{"formula": "Mg3Y3Pt2Al", "sg": "P-62m", "case": "(10-10) surface, 19.3 Å film", "xc": "HSE06 hybrid DFT", "vacuum work function [eV]": 3.17}
{"formula": "AgGeTeO₆", "sg": "C2/c", "case": "at a temperature of 600 K", "xc": "r2SCAN meta-GGA", "median phonon group velocity (heat-carrying modes, minimum-κ direction) [km s⁻¹]": 1.7, "median τ of heat-carrying phonons along the direction of lowest κ [ps]": 11}
{"formula": "MgCo₄Ga₅", "sg": "P4/mmm", "xc": "r2SCAN meta-GGA", "unscreened plasma frequency [eV]": 4.01, "square root of the mean-square Fermi velocity [×10⁵ m/s]": 4.56, "product of resistivity and mean free path [×10⁻¹⁶ Ω m²]": 15.2, "min. plasma freq. [eV]": 1.82, "maximum plasma frequency [eV]": 4.74, "product of bulk resistivity and mean free path (ρ0λ) along the optimal axis [×10⁻¹⁶ Ω m²]": 10.8}
{"formula": "CuMn₂InTe₄", "sg": "I4̄2m", "xc": "B3LYP", "incompressibility [GPa]": 37}